First-principles data

We ran PBEsol on SrAg (P4/mmm) and found that its average linear CTE at 300 K is 23.73 ×10⁻⁶ K⁻¹, its average Grüneisen parameter at 300 K is 1.594, its C_p at 300 K is 52.02 J/(mol K) and its entropy (298.15 K) is 103.52 J/(mol K).
When Ta (Im-3m) is calculated with PBEsol, the average linear CTE at 300 K is 6.555 ×10⁻⁶ K⁻¹, the average Grüneisen parameter at 300 K is 1.752, the C_p at 300 K is 25.42 J/(mol K) and the entropy (298.15 K) is 41.25 J/(mol K). Experimentally, it has a linear thermal expansion coefficient of 6.5 10⁻⁶/K (at STP), a Grüneisen parameter of 1.7 (298 K), a heat capacity of 25.3 J/(mol K) (273 to 373 K, mean over range) and a standard entropy of 9.9 cal/(mol K) (bcc).
We ran PBEsol on BN (F-43m) (at 10 GPa) and found that its average linear CTE at 300 K is 1.392 ×10⁻⁶ K⁻¹, its average Grüneisen parameter at 300 K is 0.784, its C_p at 300 K is 15.568 J/(mol K) and its entropy (298.15 K) is 6.408 J/(mol K). Measurements on BN (cubic (zincblende), F-43m) at ambient pressure find a heat capacity of 15.97 J/(mol K) (300 K). Measurements on BN (phase not stated) at ambient pressure find a standard entropy of 14.81 J/(mol K) (298.15 K). Measurements on BN (zinc blende, F-43m) at ambient pressure find a linear thermal expansion coefficient of 1.2 10⁻⁶/K (300 K).